Simulation summary

With DFT-r2SCAN, we obtain for Al16Co7Sc6 in No. 225 a DOS at the Fermi level of 0.37 per eV per atom.
Calculations on C2H6Hg2O6S2 in C2/c (at 4.5 GPa) with HSEsol+SOC (remark: doubtful) yield a directionally averaged hole effective mass (harmonic mean) of 1.343 mₑ.
Calculations on TmNiP in P63/mmc with DFT-r2SCAN yield a G of 72 GPa and an E-modulus of 183 GPa.
Calculations on KAuH2 in Pnma with DFT-r2SCAN yield an E_hull of 22 meV per atom, an E_coh per atom of 2.52 eV/atom, a ρ_calc of 5.07 g cm⁻³ and an energy of formation including the spin-orbit interaction of -0.285 eV/atom.
Calculations on PdTiZr in No. 38 with DFT-r2SCAN yield a DOS at the Fermi level of 1.12 per eV per atom.
Calculations on MgS4ScV in No. 74 with DFT-r2SCAN yield a magnetic moment of 0.00 μ_B/atom.
Calculations on Ag3Cd in No. 221 (using the Ag3In cell parameters) with DFT-PBEsol yield a B0 of 95 GPa.
With r2SCAN+rVV10, we obtain for Sn-119 Mossbauer data on Cl8Pu2Sn in No. 12 an isomer shift at Sn nuclei (CaSnO3 or SnO2 standard) of 4.35 mm/s, a quadrupolar splitting for Sn of -0.66 mm/s, an electric field gradient (EFG) Vzz at tin nuclei of 7.97 ×10²¹ V/m² and an asymmetry parameter η of the Sn EFG tensor of 0.02.
Calculations on IrRuScSn in No. 216 with DFT-HSE06 yield a calculated E_gap of 0.00 eV.
With DFT-r2SCAN, we obtain for AlPRu2 in No. 63 an interband contribution to ε2 at 0.5 eV of 32, an interband contribution to ε2 at 0.75 eV of 28, an interband contribution to ε2 at 1 eV of 20, an interband contribution to ε2 at 1.25 eV of 17, an interband contribution to ε2 at 1.5 eV of 18 and an interband contribution to ε2 at 2 eV of 17.
Calculations on Al3DyZn5 in No. 139 with DFT-r2SCAN yield a reflectance dip wavelength of 540 nm and a reflectivity at the dip of 66 %.
With r2SCAN shifted to the HSE06 gap + spin-orbit coupling, we obtain for BiCsTe3Zn in No. 63 a calculated onset energy in excess of the band gap Eg of 0.20 eV, a photon energy at which the direct absorption coefficient reaches 10 μm⁻¹ of 1.31 eV, an α at 589 nm (direct transitions only) of 35 per μm and an ideal PCE at 0.5 μm absorber thickness (direct transitions only) of 15.2 %.
With DFT-r2SCAN, we obtain for layered hexagonal MgMoN2 ((11-20) biaxial strain, ε = +0.8%) (remark: without LO-TO splitting) a highest Γ-point phonon frequency of 782 1/cm.
Calculations on O vacancy in Ca2HfO4 in Pbam (site 4g at 0.23 0.04 0, in the growth that favours it most) with r2SCAN with HSE06 band edges (remark: further charges may be stable) yield an E_form at the VBM (q = +2) of -6.03 eV and an E_form at the VBM (q = +1) of -2.92 eV.
Calculations on ordered Sr0.5Ca0.5Se in No. 194 with DFT-HSE06 yield a calculated minimum direct band gap of 3.54 eV and a calculated SOC-corrected band gap of 2.74 eV.
With r2SCAN+rVV10, we obtain for C13H12O3 in No. 4 a hole effective mass along [100] of 1.2 mₑ, a hole effective mass along the b axis of 15 mₑ and a mh* (⊥ ab plane) of 50 mₑ.